Computed values

According to PET-OMat-S (machine-learned potential), Hf1 O4 Sn1 (Cmmm, orthorhombic) has a unit cell volume of 152.2 Å³, a number of atoms in the cell of 12 and a volume per atom of 12.69 Å³.